Calculations on orthorhombic BaAg2InGa [Imm2, orthorhombic] with r2SCAN yield a dNN(Ag–Ga) of 2.65 Å, a dNN(In–Ga) of 2.76 Å and a dNN(Ba–Ag) of 3.54 Å.

With r2SCAN, we obtain for tetragonal Ag5ZnSn [P4/mmm, tetragonal] an Ag-4d N(EF) per eV per Ag atom of 0.056, a Zn-3d N(EF) per eV per Zn atom of 0.006, a Sn-5s N(EF) per eV per Sn atom of 0.075 and a Sn-5p N(EF) per eV per Sn atom of 0.74.

Calculations on the As_Ge–Al_Ge pair in tetragonal germanium oxide with PBE0 yield a binding energy (positive means attraction) for (Al_Ge-As_Ge)^0 formed from Al_Ge^-1 + As_Ge^+1 of 0.45 eV.

With HSE06, we obtain for rhombohedral Al4P3As [R3m, rhombohedral] a calculated E_gap of 2.0 eV.